VASP (mBJ) gives wz-BN (thickness t = 10 µm, doping N = 2 × 10¹⁶ cm⁻³) (remark: an upper limit) a log10 of the tunnelling current at breakdown of -20 A/cm².
band-to-band tunnelling in the simulated diode, from HSE06-matched PBE bands gives AlGaAs₂ (1.22 µm, 1e15 cm⁻³ doping) (remark: an upper limit) a log10 of the tunnelling current at breakdown of -20 A/cm².